Calculated properties

Within r²SCAN+rVV10, orthorhombic ordered Cs₀.₅K₀.₅Li₂As₀.₅P₀.₅ (space group Pmm2, #25) is found to have a conventional cell volume (8 atoms) of 193.0 Å³.